Q: What does HSE06+D3 give for In2SiTe (space group No. 122)?
A: The conventional cell volume is 488.0 Å³ and the number of atoms in the cell is 16.

Q: What does rVV10 give for C6H16B2Cl4N2 (space group P-1)?
A: The conventional cell volume (30 atoms) is 291.1 Å³.

Task: estimate the r2SCAN result for α-SrSiO3.
Answer: conventional cell volume (60 atoms) 891.0 Å³

Task: estimate the PBE result for C16 Zr2Ni.
Answer: conventional cell volume (12 atoms) 221.2 Å³